hexagonal ScCuSi in P-62m, #189 by DFT (r2SCAN) -> N(EF) 0.16 per eV per atom
hexagonal CeAuPb in P6₃/mmc, #194 by DFT (r2SCAN) -> N(EF) 0.33 per eV per atom
tetragonal Mg₂Co₂P in P4/mbm, #127 by DFT (r2SCAN) -> N(EF) 0.25 per eV per atom
tetragonal MnPd₃Ga₂ in P4/mmm, #123 by DFT (r2SCAN) -> N(EF) 0.38 per eV per atom
orthorhombic Mg₅AgAu₂ in Pbam, #55 by DFT (r2SCAN) -> N(EF) 0.29 per eV per atom
orthorhombic Y₃RhPt₂Al₂Sn in Amm2, #38 by DFT (r2SCAN) -> N(EF) 0.76 per eV per atom
Ti2O in Cmcm by DFT (r2SCAN) -> N(EF) 0.34 per eV per atom
hexagonal Ni₂AsS₂ in P6₃/mmc, #194 by r²SCAN+rVV10 -> N(EF) 0.35 per eV per atom
monoclinic TlCuUTe₄ in P2₁/m, #11 by r²SCAN+rVV10 -> N(EF) 0.20 per eV per atom
orthorhombic Pd₆Cu₅Sn in Cmmm, #65 by DFT (r2SCAN) -> N(EF) 0.22 per eV per atom
tetragonal MgPdPt₂B in P4/mmm, #123 by DFT (r2SCAN) -> N(EF) 0.48 per eV per atom
trigonal MgPtSbO₆ in P-31c, #163 by DFT (r2SCAN) -> N(EF) 0.31 per eV per atom